Calculated properties

formula; symmetry; method; result
IrTaSe₄; Cm; r²SCAN+rVV10; elastic constant C46 -10.4 GPa
Ba5Sr3; Cmmm; r2SCAN meta-GGA; "elastic constant C44 3.4 GPa; elastic constant C55 10.5 GPa; elastic constant C66 10.3 GPa"
Rh₂Ca₃Sr₄; C2/m; r2SCAN meta-GGA; elastic constant C46 -1.7 GPa
Al₂Pt₂Mg; Pmmn; r2SCAN meta-GGA; "elastic constant C11 189 GPa; elastic constant C12 81.7 GPa; elastic constant C13 130 GPa; elastic constant C22 192 GPa; elastic constant C23 100 GPa; elastic constant C33 184 GPa"
Hg₃Tl₂S₄; C2/c; r²SCAN+rVV10; elastic constant C46 3.3 GPa
V₅P₂N; Pbam; r2SCAN meta-GGA; "elastic constant C11 321 GPa; elastic constant C12 161 GPa; elastic constant C13 171 GPa; elastic constant C22 437 GPa; elastic constant C23 164 GPa; elastic constant C33 377 GPa"
tin(IV) fluoride (SnF₄); I4₁/a; r2SCAN meta-GGA; "elastic constant C11 107 GPa; elastic constant C12 23.6 GPa; elastic constant C13 54.7 GPa; elastic constant C33 181 GPa; elastic constant C44 33.0 GPa; elastic constant C66 10.8 GPa"
SnIrO4; Cmmm; r2SCAN meta-GGA; "elastic constant C11 413 GPa; elastic constant C12 27.2 GPa; elastic constant C13 170 GPa; elastic constant C22 513 GPa; elastic constant C23 167 GPa; elastic constant C33 544 GPa"
GeSb₄Se₄; P3̄m1; r²SCAN+rVV10; "elastic constant C11 95.9 GPa; elastic constant C12 26.4 GPa; elastic constant C13 24.8 GPa; elastic constant C33 30.1 GPa; elastic constant C44 24.2 GPa; elastic constant C14 13.1 GPa"
dimanganese nitride (Mn₂N); C2/m; r2SCAN meta-GGA; "elastic constant C11 272 GPa; elastic constant C12 36.1 GPa; elastic constant C13 21.0 GPa; elastic constant C22 257 GPa; elastic constant C23 37.7 GPa; elastic constant C33 248 GPa"
BaTeSe₃; Pnma; r²SCAN+rVV10; "elastic constant C44 12.3 GPa; elastic constant C55 24.1 GPa; elastic constant C66 9.9 GPa"
Si₂Se; Cmcm; r²SCAN+rVV10; "elastic constant C44 29.2 GPa; elastic constant C55 23.5 GPa; elastic constant C66 12.4 GPa"
Ru₂FeHf₃; P4/mmm; r2SCAN meta-GGA; "elastic constant C11 381 GPa; elastic constant C12 99.2 GPa; elastic constant C13 96.9 GPa; elastic constant C33 379 GPa; elastic constant C44 79.0 GPa; elastic constant C66 82.6 GPa"
defect chalcopyrite HgGa2Te4; I-4; r²SCAN+rVV10; elastic constant C16 0.0 GPa
Zn₆Ag₅Pt; Immm; r2SCAN meta-GGA; "elastic constant C44 68.6 GPa; elastic constant C55 6.2 GPa; elastic constant C66 61.3 GPa"
Sn₂Ga₃Ni₅; Cmcm; r2SCAN meta-GGA; "elastic constant C11 257 GPa; elastic constant C12 106 GPa; elastic constant C13 103 GPa; elastic constant C22 253 GPa; elastic constant C23 97.4 GPa; elastic constant C33 203 GPa"
silica (SiO₂); I4̄2d; r2SCAN meta-GGA; "elastic constant C11 89.9 GPa; elastic constant C12 -42.2 GPa; elastic constant C13 16.3 GPa; elastic constant C33 91.8 GPa; elastic constant C44 24.3 GPa; elastic constant C66 32.4 GPa"
C₁₁H₂₁NO₄; P2₁; r²SCAN+rVV10; "elastic constant C11 22.4 GPa; elastic constant C12 8.4 GPa; elastic constant C13 9.0 GPa; elastic constant C22 21.4 GPa; elastic constant C23 9.3 GPa; elastic constant C33 18.8 GPa"
RuYSi; Pnma; r2SCAN meta-GGA; "elastic constant C11 234 GPa; elastic constant C12 94.3 GPa; elastic constant C13 89.9 GPa; elastic constant C22 206 GPa; elastic constant C23 134 GPa; elastic constant C33 174 GPa"
C₆H₂₀CoN₂O₁₂; P1̄; r²SCAN+U+rVV10; "elastic constant C24 3.9 GPa; elastic constant C25 -7.3 GPa; elastic constant C26 -7.6 GPa; elastic constant C34 -3.1 GPa; elastic constant C35 -6.4 GPa; elastic constant C36 0.0 GPa"
Ga₃RhSr₂; P6₃/mmc; r2SCAN meta-GGA; "elastic constant C11 87.3 GPa; elastic constant C12 23.6 GPa; elastic constant C13 44.7 GPa; elastic constant C33 154 GPa; elastic constant C44 47.3 GPa"
AlGaZnS₄; I4̄; r2SCAN meta-GGA; elastic constant C16 1.2 GPa
Sc2GaP; Cmcm; r2SCAN meta-GGA; "elastic constant C11 115 GPa; elastic constant C12 60.8 GPa; elastic constant C13 75.9 GPa; elastic constant C22 174 GPa; elastic constant C23 38.5 GPa; elastic constant C33 160 GPa"
LiVSi2O6; P21/c; r²SCAN+U; elastic constant C46 14.6 GPa